Simulation summary

With r²SCAN, we obtain for a dilute Cu solute in Ruddlesden-Popper distrontium iridium tetroxide (remark: it replaces Ir) a heat of solution at saturation of 0.35 eV, a change of volume of -0.8 Å³ per solute atom and a solute moment of 0.7 μB.
Calculations on lithium tetramolybdate (P-1) with r2SCAN shifted to the HSE06 gap yield an onset of direct absorption at 1 per μm of 4.12 eV, a theoretical onset above band gap of 0.55 eV, an onset of direct absorption at 10 per μm of 4.60 eV, a direct absorption at 589 nm of 0.00 per μm and an efficiency of an ideal solar cell 0.5 μm thick by direct absorption of 0.1 %.